DFT results

r²SCAN gives tantalum monophosphide (TaP) in I4_1md, #109 a unit cell volume of 126.4 Å³ and a number of atoms in the cell of 8.
PET-OMat-S (machine-learned potential) gives KScHf2O6 in P4/mmm, #123 a unit cell volume (Z = 1) of 134.5 Å³ and a volume per atom of 13.45 Å³.
HSE06 predicts that BaSrCa2S8 in P2, #3 has a unit cell volume of 309.4 Å³ and a number of formula units Z of 1.
MACE-MPA-0 (machine-learned potential) predicts that GaAl3AsBi3 in P3m1, #156 has a unit cell volume (8 atoms) of 249.0 Å³.
r²SCAN gives bixbyite Al2O3 in Ia-3 a unit cell volume (80 atoms) of 701.6 Å³.
PBE+U predicts that Ca3FeTa2O9 in C2 has a unit cell volume (30 atoms) of 375.3 Å³.
PET-OMat-S (machine-learned potential) gives nickelous oxide (NiO) in R-3m, #166 a unit cell volume (hexagonal axes) of 56.59 Å³ and a number of formula units Z of 3.
PBEsol, at 300 K with vibrations, on the crystal relaxed again in that gives Mn2Al3Si3O11(OH)3 in P2_1/m, #11 a unit cell volume of 457.0 Å³ and a number of atoms in the cell of 50.
MACE-MPA-0 (machine-learned potential) predicts that tetragonal thallium monoselenide in I4/mcm, #140 has a unit cell volume (16 atoms) of 497.3 Å³.
HSE06+D3 predicts that Sr2SI2 in C2/m, #12 has a unit cell volume of 377.2 Å³ and a number of formula units Z of 2.
r2SCAN+SOC gives CuGePS in R3m, #160 a unit cell volume (hexagonal axes, Z = 3) of 224.5 Å³.
r2SCAN+rVV10 gives SmYNBr3 in C2/m a unit cell volume (Z = 4) of 627.8 Å³ and a volume per atom of 26.16 Å³.
r²SCAN gives magnesium nitride chloride (Mg2NCl) in R-3m, #166 a unit cell volume (hexagonal axes, Z = 3) of 167.3 Å³.
MACE-MPA-0 (machine-learned potential) predicts that SnPb4S5 in R-3m, #166 has a unit cell volume (hexagonal axes) of 803.4 Å³ and a number of atoms in the cell of 30.
BEEF-vdW predicts that Fe2VSn in Fm-3m, #225 has a unit cell volume of 221.8 Å³ and a number of atoms in the cell of 16.
r²SCAN gives Mg3NiAu2 in P4/mmm a unit cell volume (Z = 1) of 97.10 Å³ and a volume per atom of 16.18 Å³.
PBEsol predicts that CuTi2Sb3 in P-4m2, #115 has a unit cell volume (Z = 1) of 114.7 Å³.
optB88-vdW+U gives KSrHf2O6 in P4/mmm a unit cell volume (10 atoms) of 141.9 Å³.
r²SCAN gives TaW2 in Fd-3m, #227 a unit cell volume (Z = 8) of 414.4 Å³.
HSE06 gives InB3N2As2 in Amm2, #38 (remark: doubtful: it relaxed to a cell whose proportions differ from the given one's by over 8%) a unit cell volume (16 atoms) of 283.0 Å³.
SevenNet-l3i5 (machine-learned potential) predicts that Sc6GaTe2 in P-62m, #189 has a unit cell volume of 205.3 Å³, a number of formula units Z of 1 and a volume per atom of 22.81 Å³.
PET-OMAD-S (machine-learned potential) gives Y6As4PBi in C2/m, #12 a unit cell volume of 587.3 Å³, a number of atoms in the cell of 24 and a volume per atom of 24.47 Å³.
r²SCAN predicts that La2Cr2B3 in P-42m, #111 has a unit cell volume (28 atoms) of 520.8 Å³.
PBEsol gives W2Au10Zn3Pd in Amm2, #38 a unit cell volume of 514.8 Å³, a number of formula units Z of 2 and a volume per atom of 16.09 Å³.